Crystal & Space group & Method & Remark & Log moment slope with log volume & Hydrostatic bulk modulus [GPa] \\
\hline
Ca$_2$FeRh$_2$ & #71 & r2SCAN & - & 0.37 & 82.9 \\
Ti5Mn2Ga & I4/mmm & r2SCAN & - & 5.19 & 123 \\
SrLa2Fe2O7 & I4mm & r2SCAN+U & - & 0.12 & 162 \\
orthorhombic YFeO$_3$ & - & r2SCAN+U & - & 0.12 & 193 \\
Ba$_{13}$Ca$_2$ & #2 & r2SCAN & - & 0.41 & 8.7 \\
ScVPd$_6$ & #123 & r2SCAN & - & 2.24 & 170 \\
Ba$_6$Rh$_2$Pt & #162 & r2SCAN & - & -0.27 & 24.0 \\
Ca2La3Ge3 & P63/mcm & r2SCAN & - & 0.02 & 49.7 \\
MnPd6Ag & P4/mmm & r2SCAN & - & 0.37 & 159 \\
Co$_2$Pt & #62 & r2SCAN & - & 0.38 & 216 \\
NdNiO$_3$ & #62 & r2SCAN+U & 4f moments left out & 1.38 & 164 \\
Sc$_3$Fe$_7$B$_2$ & #166 & r2SCAN & - & 1.10 & 144 \\
Ta$_6$CrAl & #200 & r2SCAN & - & 2.33 & 186 \\
Mn$_4$CoNi$_3$Ge$_4$ & #6 & r2SCAN & - & 0.99 & 115 \\
Y$_4$C$_2$Te & #63 & r2SCAN & - & 0.23 & 89.1 \\
CuMn2Te4 & Fd-3m & r2SCAN+rVV10 & - & 0.73 & 58.0 \\